Q: What does r2SCAN+rVV10 give for trigonal Cl₇Nb₃Te (space group P3̄m1, no. 164)?
A: The volume of the unit cell (22 atoms) is 520.3 Å³.

Q: What does r2SCAN give for Ti3SnO8 (space group P2)?
A: The volume of the unit cell (12 atoms) is 127.8 Å³.